formula & space group & functional & heat capacity at constant volume (50 K) [J/(mol K)] & heat capacity at constant volume (100 K) [J/(mol K)] & heat capacity at constant volume (200 K) [J/(mol K)] & heat capacity at constant volume (298 K) [J/(mol K)] & heat capacity at constant volume (600 K) [J/(mol K)] & heat capacity at constant volume (1000 K) [J/(mol K)] & lab value \\
\hline
Mg2CdZn2Se5 & Imm2 & r2SCAN+rVV10 & 84 & 159 & 218 & 234 & 245 & 248 & - \\
TlBa$_{2}$(OH)$_{7}$ & C2/c & r2SCAN & 68 & 141 & 224 & 272 & 332 & 360 & - \\
BaHf$_{2}$O$_{5}$ & C2/m & r2SCAN & 37.6 & 80.8 & 133.6 & 160.0 & 187.2 & 195.2 & - \\
AgNiF3 & R-3c & r2SCAN+U & 32.0 & 64.5 & 98.0 & 110.5 & 121.0 & 123.5 & - \\
ScCoGe & Pnma & r2SCAN & 12.6 & 40.2 & 62.7 & 69.0 & 73.2 & 74.4 & - \\
Hg2CdS3 & Cmc21 & r2SCAN+rVV10 & 62.4 & 96.6 & 130.2 & 139.8 & 147.0 & 148.8 & - \\
CaFeP$_{2}$O$_{7}$ & P$\bar{1}$ & r2SCAN+U & 26 & 76 & 143 & 182 & 238 & 260 & - \\
Ag$_{2}$CdP$_{2}$S$_{6}$ & C2/c & r2SCAN+rVV10 & 79 & 144 & 211 & 239 & 264 & 271 & - \\
Sc5SiS4 & I4/m & r2SCAN & 33 & 114 & 197 & 223 & 242 & 247 & - \\
Cu$_{3}$AsS$_{4}$ & P$\bar{4}$3m & r2SCAN & 53.6 & 112.0 & 166.4 & 183.2 & 195.2 & 197.6 & Cu3AsS4 (phase not stated): heat capacity 201 J/(mol K) (298 K) \\
ZnFeCrO$_{4}$ & Imma & r2SCAN+U & 12.6 & 43.4 & 100.1 & 130.9 & 161.7 & 169.4 & - \\
Ba$_{2}$MgSnS$_{5}$ & Cmc2$_{1}$ & r2SCAN+rVV10 & 70.2 & 136.8 & 191.7 & 207.9 & 220.5 & 223.2 & - \\
CdGaAsS & R3m & r2SCAN & 30.8 & 59.6 & 85.2 & 92.4 & 98.0 & 99.2 & - \\
TaMn$_{2}$B$_{4}$ & Immm & r2SCAN & 7.7 & 36.4 & 85.4 & 117.6 & 156.1 & 167.3 & - \\
Sc$_{5}$Ge$_{4}$ & Pnma & r2SCAN & 50.4 & 135.0 & 194.4 & 210.6 & 220.5 & 223.2 & - \\
LaScSi & I4/mmm & r2SCAN & 22.5 & 48.6 & 66.0 & 70.8 & 73.8 & 74.4 & - \\